formula & space group & system & functional & remark & result \\
\hline
TaVPd2 & P4mm & - & PBEsol+DMFT & - & Sommerfeld coefficient γ 13.048 mJ/(mol K²) \\
SrSc3(BO3)4 & R32 & - & r2SCAN & - & 50 K vibrational entropy 18 J/(mol K); 100 K vibrational entropy 76 J/(mol K); 200 K vibrational entropy 212 J/(mol K); 298 K vibrational entropy 330 J/(mol K); 600 K vibrational entropy 598 J/(mol K); 1000 K vibrational entropy 830 J/(mol K) \\
Co2PdPt4Cu & P4mm & - & r2SCAN & - & formation energy relative to the convex hull 19 meV atom⁻¹; E_coh 5.15 eV atom⁻¹; electronic DOS g(EF) 0.85 per eV per atom; bare Sommerfeld coefficient 16.08 mJ/(mol K²); volumetric mass density 16.05 g cm⁻³; ΔEf with SOC -0.122 eV atom⁻¹ \\
Ti3Nb2Ge3 & P63/mcm & - & PBEsol+DMFT at 600 K with a fixed double counting & - & magnetic-ion contribution to the states at the poorer edge of the DMFT gap (0 if there is no gap or a wide band sets it) 0.00 %; electronic heat capacity coefficient by DMFT 19.36 mJ/(mol K²) \\
Co2B3 & P63/mmc & on the lattice of Ru2B3 & PBEsol+DMFT & - & Sommerfeld coefficient γ 12.420 mJ/(mol K²) \\
Rh2NbGa & I4/mmm & - & r2SCAN+rVV10, quasi-harmonic to first order, at constant pressure, with the electrons' part, if any & - & heat capacity at constant pressure at 300 K (r2SCAN) 96.8 J/(mol K) \\
NbNi8RhAl2 & P4/mmm & - & r2SCAN & - & formation energy relative to the convex hull 34 meV atom⁻¹; E_coh 5.10 eV atom⁻¹; electronic DOS g(EF) 0.65 per eV per atom; bare Sommerfeld coefficient 18.2 mJ/(mol K²); volumetric mass density 8.55 g cm⁻³ \\
a-As₁₀Cu₃₀Se₆Te₅₄ & - & - & r2SCAN+rVV10 & a learned potential made the glass & vibrational entropy at 300 K 5.45 k_B per atom; E_ZPE 20.6 meV atom⁻¹ \\
KLiMnAs₂O₆ & P2₁, monoclinic & - & harmonic phonons (r2SCAN+U, with PBEsol+U's Born charges) & - & ratio of upper to lower edge of the lowest phonon band gap (r2SCAN+U, 1 if no gap) 1.03; zero-point vibrational energy (ZPVE) calculated with r2SCAN+U 64.8 meV atom⁻¹; lattice vibrational entropy at 298 K from r²SCAN+U harmonic phonons 256 J/(mol K); harmonic isochoric heat capacity at 298 K from r2SCAN with a Hubbard U correction 210 J/(mol K) \\
La₃In₇ & Cmmm, orthorhombic & - & r2SCAN & - & formation energy relative to the convex hull 55 meV atom⁻¹; E_coh 3.45 eV atom⁻¹; electronic DOS g(EF) 0.57 per eV per atom; bare Sommerfeld coefficient 13.5 mJ/(mol K²); volumetric mass density 7.31 g cm⁻³ \\
NbAg₂Zn₃ & P4/mmm, tetragonal & - & r2SCAN & - & formation energy relative to the convex hull 71 meV atom⁻¹; E_coh 2.83 eV atom⁻¹; electronic DOS g(EF) 0.38 per eV per atom; bare Sommerfeld coefficient 5.34 mJ/(mol K²); volumetric mass density 8.91 g cm⁻³ \\
Sr₂NiI & P2₁/m, monoclinic & on the lattice of Sr2PtI & PBEsol+DMFT & - & Sommerfeld coefficient γ 3.736 mJ/(mol K²) \\